Crystal & Symmetry & Theory & Film extinction coefficient at 633 nm & n (film, λ = 633 nm) \\
\hline
Bi$_{2}$MgO$_{4}$ & C2/m & r2SCAN with the gap of HSE06, with independent particles & 0.00 & 2.28 \\